CoFeInO4 in R3m by r2SCAN+U -> modulus of rigidity (G) 57 GPa, elastic modulus 153 GPa
PtGaCrO6 in P42nm by r²SCAN -> modulus of rigidity (G) 104 GPa, elastic modulus 272 GPa, Poisson ratio 0.31, density 7.60 g/cc, bulk modulus under hydrostatic loading 239 GPa, AU 2.5